Calculated properties

Within r²SCAN, NaRhIn<sub>2</sub> (space group Cmcm, No. 63) is found to have a unit-cell volume of 344.2 Å³, a number of formula units Z of 4 and a volume per atom of 21.51 Å³. Au<sub>3</sub>Mg (space group I4/mmm, No. 139) was studied in MACE-MPA-0 (machine-learned potential), where its conventional cell volume (Z = 2) equals 142.8 Å³. Within HSE06+D3, Cd<sub>5</sub>OS<sub>4</sub> (space group Cmc2<sub>1</sub>, No. 36) is found to have a cell volume V of 897.6 Å³ and a number of formula units Z of 4. Within PBEsol+D3, SrLa<sub>2</sub>SnO<sub>6</sub> (space group R-3, No. 148) is found to have a unit-cell volume (hexagonal axes) of 462.1 Å³, a number of atoms in the cell of 30 and a volume per atom of 15.40 Å³. Within revTPSS, zinc-blende Si<sub>0.5</sub>Ge<sub>0.5</sub> (space group F-43m, No. 216) is found to have a cell volume of 172.3 Å³ and a number of atoms in the cell of 8. Within PET-MAD-S 1.6 (machine-learned potential), RaBi<sub>2</sub>O<sub>6</sub> (space group P-31m, No. 162) is found to have a unit-cell volume of 160.0 Å³, a number of atoms in the cell of 9 and a volume per atom of 17.77 Å³. Within r²SCAN, ilmenite NaSbO<sub>3</sub> is found to have a volume of the conventional unit cell (hexagonal axes) of 388.8 Å³, a number of atoms in the cell of 30 and a volume per atom of 12.96 Å³. Sc<sub>7</sub>SiS<sub>5</sub> (space group Cmcm, No. 63) was studied in r²SCAN, where its unit cell volume equals 960.4 Å³ and its number of formula units Z equals 4. Zr<sub>5</sub>Bi<sub>3</sub>As (space group P6<sub>3</sub>/mcm, No. 193) was studied in r²SCAN, where its volume of the unit cell (18 atoms) equals 405.4 Å³. Within GGA-PBE, LiAlSiS<sub>4</sub> (space group I-4, No. 82) is found to have a volume of the unit cell (14 atoms) of 297.6 Å³. Al6N4PAs (space group P3m1) was studied in PET-OMAD-S (machine-learned potential), where its unit cell volume equals 160.6 Å³ and its number of atoms in the cell equals 12. Ba<sub>5</sub>SrAu<sub>5</sub> (space group C2/m, No. 12) was studied in r²SCAN, where its cell volume V equals 863.1 Å³, its number of atoms in the cell equals 22 and its volume per atom equals 39.23 Å³. Within PET-OMat-S+D3(BJ) (machine-learned potential), InGaSe2 (space group P-3m1) is found to have a conventional cell volume of 216.0 Å³ and a number of atoms in the cell of 8. Within rigid-ion Morse (force field), ordered Sn<sub>0.5</sub>Ge<sub>0.5</sub>O<sub>2</sub> (space group I4<sub>1</sub>/a, No. 88) is found to have a volume of the unit cell (24 atoms) of 261.2 Å³. SrCu2O3 (space group Cmmm) was studied in LDA, where its conventional cell volume (12 atoms) equals 151.9 Å³ and its volume per atom equals 12.66 Å³. Within r²SCAN, Cd<sub>2</sub>Zn<sub>3</sub>S<sub>3</sub>Se<sub>2</sub> (space group R3m, No. 160) is found to have a unit cell volume (hexagonal axes) of 690.3 Å³ and a number of formula units Z of 3. Within BEEF-vdW, In<sub>3</sub>AlAs<sub>3</sub>Sb (space group Pmm2, No. 25) is found to have a cell volume (8 atoms) of 239.8 Å³. Na3Ba3SbBi2 (space group P-62m) was studied in HSE06, where its unit cell volume (Z = 1) equals 328.8 Å³ and its volume per atom equals 36.54 Å³. Within MEAM (force field), body-centered cubic Ni is found to have a volume of the unit cell (2 atoms) of 21.82 Å³. Within r²SCAN, SrHfP<sub>2</sub> (space group R-3m, No. 166) is found to have a conventional cell volume (hexagonal axes, 12 atoms) of 272.4 Å³. SnHgS<sub>2</sub> (space group P-3m1, No. 164) was studied in r²SCAN, where its unit cell volume (4 atoms) equals 106.7 Å³ and its volume per atom equals 26.66 Å³. Within optPBE-vdW, ZrNbV4 (space group F-43m) is found to have a unit cell volume (Z = 4) of 381.6 Å³. Li<sub>2</sub>CdPb (space group F-43m, No. 216) was studied in LAK, where its unit cell volume equals 358.0 Å³, its number of formula units Z equals 4 and its volume per atom equals 22.37 Å³. Within PET-OMat-S (machine-learned potential), CaPt3P (space group I4mm) is found to have a unit-cell volume of 178.0 Å³, a number of atoms in the cell of 10 and a volume per atom of 17.80 Å³. Within r²SCAN, Ni<sub>3</sub>FeSe<sub>4</sub> (space group P-43m, No. 215) is found to have a cell volume (8 atoms) of 155.4 Å³ and a volume per atom of 19.42 Å³. CaMg<sub>2</sub>Al<sub>6</sub>C<sub>6</sub> (space group P-31m, No. 162) was studied in OFR2, where its unit-cell volume equals 179.6 Å³ and its number of atoms in the cell equals 15. Within PET-OMat-S (machine-learned potential), VPd<sub>4</sub>Au<sub>3</sub> (space group Fmmm, No. 69) is found to have a volume of the unit cell of 512.2 Å³, a number of atoms in the cell of 32 and a volume per atom of 16.01 Å³. Zr<sub>2</sub>TiRh (space group P4/mmm, No. 123) was studied in HSE06, where its conventional cell volume (4 atoms) equals 74.85 Å³. Within PET-OMAD-S (machine-learned potential), MgSiSb<sub>2</sub> (space group R3m, No. 160) is found to have a volume of the conventional unit cell (hexagonal axes, 12 atoms) of 362.6 Å³ and a volume per atom of 30.22 Å³. Within GGA-PBEsol, VCoSi (space group F-43m, No. 216) is found to have a cell volume of 155.3 Å³, a number of atoms in the cell of 12 and a volume per atom of 12.95 Å³. Within r²SCAN, LiCeCuP2 (space group P3m1) is found to have a unit cell volume of 90.70 Å³ and a number of atoms in the cell of 5. Within MS-PBEl, Ba2Mo2NO5 (space group P4/mmm) is found to have a cell volume V of 133.4 Å³ and a number of formula units Z of 1.